Simulation summary

orthorhombic ScTeCl (Cmcm, orthorhombic)
functional: r2SCAN meta-GGA
hole effective mass in the heaviest direction: 4.19 m_0
energy separation between the highest and second-highest valence bands at the VBM k-point: 1.10 eV
closest approach in energy of the next band to the lowest conduction band in the vicinity of the CBM: 0.04 eV
smallest separation ΔE_min to the next band for near-edge hole states: 1.00 eV
r²SCAN mean in-plane hole mass: 0.25 m_0

tetragonal TlPbSeCl (P4/mmm, tetragonal)
functional: r2SCAN+rVV10
hole effective mass in the heaviest direction: 0.63 m_0
energy separation between the highest and second-highest valence bands at the VBM k-point: 0.56 eV
closest approach in energy of the next band to the lowest conduction band in the vicinity of the CBM: 0.33 eV
smallest separation ΔE_min to the next band for near-edge hole states: 0.47 eV
magnitude of the exchange splitting of the conduction band edge: 0.00 eV
depth of the highest opposite-spin valence state below the valence band maximum: 0.00 eV

delafossite AgAlO2 (R-3m, rhombohedral)
functional: r2SCAN meta-GGA
hole effective mass in the heaviest direction: 1.47 m_0
energy separation between the highest and second-highest valence bands at the VBM k-point: 1.59 eV
closest approach in energy of the next band to the lowest conduction band in the vicinity of the CBM: 4.85 eV
smallest separation ΔE_min to the next band for near-edge hole states: 1.35 eV

triclinic YSc2Se3Cl3 (P-1, triclinic)
functional: r2SCAN+rVV10
remark: or more
hole effective mass in the heaviest direction: 50 m_0

CaSc2O4 (Fd-3m)
functional: r2SCAN meta-GGA
hole effective mass in the heaviest direction: 1.88 m_0
energy separation between the highest and second-highest valence bands at the VBM k-point: 0.00 eV
closest approach in energy of the next band to the lowest conduction band in the vicinity of the CBM: 0.00 eV
smallest separation ΔE_min to the next band for near-edge hole states: 0.00 eV
magnitude of the exchange splitting of the conduction band edge: 0.00 eV
depth of the highest opposite-spin valence state below the valence band maximum: 0.00 eV

Sn3O4 (P21/c)
functional: r2SCAN+rVV10
hole effective mass in the heaviest direction: 2.11 m_0
energy separation between the highest and second-highest valence bands at the VBM k-point: 0.17 eV
closest approach in energy of the next band to the lowest conduction band in the vicinity of the CBM: 0.52 eV
smallest separation ΔE_min to the next band for near-edge hole states: 0.00 eV
average effective mass of the heavier carrier: 1.59 m_0

6R-PbI2 (R-3m)
functional: r2SCAN+rVV10
hole effective mass in the heaviest direction: 1.299 m_0
energy separation between the highest and second-highest valence bands at the VBM k-point: 0.82 eV
average in-plane hole effective mass: 1.30 m_0

Sr3BiBr3 (Pm-3m)
functional: r2SCAN+rVV10
hole effective mass in the heaviest direction: 0.45 m_0
energy separation between the highest and second-highest valence bands at the VBM k-point: 0.00 eV
closest approach in energy of the next band to the lowest conduction band in the vicinity of the CBM: 0.00 eV
smallest separation ΔE_min to the next band for near-edge hole states: 0.00 eV
heaviest directional mass among electrons and holes: 0.49 m_0
greater of the density-of-states masses m_de and m_dh: 1.18 m_0

rhombohedral AgMgInBr6 (R3, rhombohedral)
functional: r2SCAN meta-GGA
hole effective mass in the heaviest direction: 7.98 m_0
energy separation between the highest and second-highest valence bands at the VBM k-point: 0.18 eV
closest approach in energy of the next band to the lowest conduction band in the vicinity of the CBM: 2.11 eV
smallest separation ΔE_min to the next band for near-edge hole states: 0.00 eV
r²SCAN mean in-plane hole mass: 6.32 m_0

tetragonal CsInTe2 (I-4m2, tetragonal)
functional: r2SCAN+rVV10
hole effective mass in the heaviest direction: 17.15 m_0
energy separation between the highest and second-highest valence bands at the VBM k-point: 1.02 eV
closest approach in energy of the next band to the lowest conduction band in the vicinity of the CBM: 1.22 eV
smallest separation ΔE_min to the next band for near-edge hole states: 0.00 eV

La2CoMnO6 (C2/m)
functional: r2SCAN meta-GGA
hole effective mass in the heaviest direction: 9.90 m_0
energy separation between the highest and second-highest valence bands at the VBM k-point: 0.51 eV
closest approach in energy of the next band to the lowest conduction band in the vicinity of the CBM: 0.83 eV
smallest separation ΔE_min to the next band for near-edge hole states: 0.16 eV

cubic BaPb3Se4 (Pm-3m, cubic)
functional: r2SCAN+rVV10
hole effective mass in the heaviest direction: 0.21 m_0
energy separation between the highest and second-highest valence bands at the VBM k-point: 0.00 eV
closest approach in energy of the next band to the lowest conduction band in the vicinity of the CBM: 0.23 eV
smallest separation ΔE_min to the next band for near-edge hole states: 0.00 eV
average effective mass of the heavier carrier: 0.21 m_0

tetragonal ordered CuGa0.5Al0.5Se2 (I-4, tetragonal)
functional: r2SCAN meta-GGA
hole effective mass in the heaviest direction: 0.96 m_0
energy separation between the highest and second-highest valence bands at the VBM k-point: 0.12 eV
closest approach in energy of the next band to the lowest conduction band in the vicinity of the CBM: 1.08 eV
smallest separation ΔE_min to the next band for near-edge hole states: 0.04 eV
average effective mass of the heavier carrier: 0.81 m_0

CdGeO3 ilmenite (R-3)
functional: r2SCAN meta-GGA
hole effective mass in the heaviest direction: 3.57 m_0
energy separation between the highest and second-highest valence bands at the VBM k-point: 0.36 eV
min[E_CB2(k) − E_CB1(k)] for k near the CBM: 4.20 eV
smallest separation ΔE_min to the next band for near-edge hole states: 0.00 eV

double perovskite La2MgGeO6
functional: r2SCAN meta-GGA
hole effective mass in the heaviest direction: 2.54 m_0
energy separation between the highest and second-highest valence bands at the VBM k-point: 0.31 eV
closest approach in energy of the next band to the lowest conduction band in the vicinity of the CBM: 0.00 eV
smallest separation ΔE_min to the next band for near-edge hole states: 0.13 eV

tetragonal CrSBr (I41md, tetragonal)
functional: r2SCAN+rVV10
hole effective mass in the heaviest direction: 6.60 m_0
energy separation between the highest and second-highest valence bands at the VBM k-point: 0.14 eV
closest approach in energy of the next band to the lowest conduction band in the vicinity of the CBM: 0.00 eV
smallest separation ΔE_min to the next band for near-edge hole states: 0.00 eV

rhombohedral BiI3 (R-3)
functional: r2SCAN+rVV10
hole effective mass in the heaviest direction: 2.15 m_0
energy separation between the highest and second-highest valence bands at the VBM k-point: 0.22 eV
closest approach in energy of the next band to the lowest conduction band in the vicinity of the CBM: 0.08 eV
smallest separation ΔE_min to the next band for near-edge hole states: 0.00 eV

tetragonal AgAlS2 (P-4m2, tetragonal)
functional: r2SCAN+rVV10
hole effective mass in the heaviest direction: 1.85 m_0
energy separation between the highest and second-highest valence bands at the VBM k-point: 0.00 eV
min[E_CB2(k) − E_CB1(k)] for k near the CBM: 1.14 eV
smallest separation ΔE_min to the next band for near-edge hole states: 0.00 eV

orthorhombic SrSnS3 (Pnma, orthorhombic)
functional: r2SCAN+rVV10
hole effective mass in the heaviest direction: 31.28 m_0
energy separation between the highest and second-highest valence bands at the VBM k-point: 0.03 eV
closest approach in energy of the next band to the lowest conduction band in the vicinity of the CBM: 0.00 eV
smallest separation ΔE_min to the next band for near-edge hole states: 0.00 eV
magnitude of the exchange splitting of the conduction band edge: 0.00 eV
depth of the highest opposite-spin valence state below the valence band maximum: 0.00 eV

cubic Ba2YAuO6 (Fm-3m, cubic)
functional: r2SCAN meta-GGA
hole effective mass in the heaviest direction: 4.69 m_0
energy separation between the highest and second-highest valence bands at the VBM k-point: 0.00 eV
closest approach in energy of the next band to the lowest conduction band in the vicinity of the CBM: 0.00 eV
smallest separation ΔE_min to the next band for near-edge hole states: 0.00 eV

cubic Mn3GeS4 (Pm-3m, cubic)
functional: r2SCAN meta-GGA
hole effective mass in the heaviest direction: 0.09 m_0
energy separation between the highest and second-highest valence bands at the VBM k-point: 1.71 eV
closest approach in energy of the next band to the lowest conduction band in the vicinity of the CBM: 0.00 eV
smallest separation ΔE_min to the next band for near-edge hole states: 1.61 eV

tetragonal CuFeSe2 (I-42d, tetragonal)
functional: r2SCAN meta-GGA
hole effective mass in the heaviest direction: 1.37 m_0
energy separation between the highest and second-highest valence bands at the VBM k-point: 0.09 eV
closest approach in energy of the next band to the lowest conduction band in the vicinity of the CBM: 0.06 eV
smallest separation ΔE_min to the next band for near-edge hole states: 0.01 eV

trigonal Y2GeI2 (P-3m1, trigonal)
functional: r2SCAN+rVV10
hole effective mass in the heaviest direction: 10.09 m_0
energy separation between the highest and second-highest valence bands at the VBM k-point: 0.00 eV
closest approach in energy of the next band to the lowest conduction band in the vicinity of the CBM: 2.43 eV
smallest separation ΔE_min to the next band for near-edge hole states: 0.00 eV
average in-plane hole effective mass: 0.66 m_0

NaAuF2 (R-3m)
functional: r2SCAN meta-GGA
hole effective mass in the heaviest direction: 25.87 m_0
hole DOS mass: 6.22 m_0
energy separation between the highest and second-highest valence bands at the VBM k-point: 1.30 eV
smallest separation ΔE_min to the next band for near-edge hole states: 1.21 eV